Crystal & Symmetry & Functional & ΔE(VB1–VB2) [eV] \\
\hline
Rb4HCl3 & #65 & r2SCAN+rVV10 & 2.11 \\
C9H11NO3S & #11 & r2SCAN+rVV10 & 0.00 \\